First-principles data

At the PBEsol level, SrPd2In (P63/mmc, No. 194) shows a unit cell volume of 183.8 Å³, a number of formula units Z of 2 and a volume per atom of 22.97 Å³.
At the r²SCAN+rVV10 level, NaLi2Bi (Fm-3m, No. 225) shows a cell volume of 332.3 Å³, a number of formula units Z of 4 and a volume per atom of 20.77 Å³.
At the HSE06 level, Sn2HfO4 (P42/mbc, No. 135) shows a conventional cell volume of 485.1 Å³, a number of formula units Z of 4 and a volume per atom of 17.32 Å³.
At the HSE06 level, NaSrCdBi (F-43m, No. 216) shows a cell volume V of 501.5 Å³ and a number of atoms in the cell of 16.
According to r²SCAN, layered lithium niobite has a unit cell volume (8 atoms) of 76.02 Å³.
According to r²SCAN, Li4AgTiSi2O9 (P4mm, No. 99) has a unit cell volume (17 atoms) of 185.6 Å³ and a volume per atom of 10.92 Å³.
At the r²SCAN level, MgMnAu4Zn2 (P4/mmm) shows a volume of the conventional unit cell (Z = 1) of 130.0 Å³.
According to PBEsol, InAlPAs (R3m, No. 160) has a unit-cell volume (hexagonal axes) of 288.9 Å³ and a number of atoms in the cell of 12.
At the r²SCAN+rVV10 level, LuYAg2Se4 (Imma, No. 74) shows a volume of the unit cell of 750.1 Å³ and a number of atoms in the cell of 32.
According to BEEF-vdW, Hf4Ni3Au (Pm, No. 6) has a cell volume of 139.5 Å³ and a number of formula units Z of 1.
At the r²SCAN level, YNbSi (I4/mmm) shows a conventional cell volume (12 atoms) of 248.4 Å³.
At the SevenNet-l3i5 (machine-learned potential) level, Ru2CoNiSi8 (R3m, No. 160) shows a unit cell volume (hexagonal axes, Z = 3) of 501.3 Å³ and a volume per atom of 13.93 Å³.